Simulation summary

formula & space group & case & functional & thermopower S with 1e+18 carriers/cm³ at 900 K [μV/K] & thermopower S with 1e+19 carriers/cm³ at 900 K [μV/K] & thermopower S with 1e+20 carriers/cm³ at 900 K [μV/K] & thermopower S with 1e+21 carriers/cm³ at 900 K [μV/K] \\
\hline
SrCuTaS4 & No. 11 & hole carriers & r2SCAN + SOC & 798 & 600 & 402 & 210 \\